Calculated properties

Q: What does r²SCAN give for Ti4AgAl5 (P4/mmm)?
A: The formation energy is -0.38 eV/atom.